DFT results

Within r2SCAN + SOC, VTeS2 (space group P2/m) is found to have a magnetocrystalline anisotropy energy of 0.091 meV per magnetic atom and a spin part of the magnetisation of 0.10 T.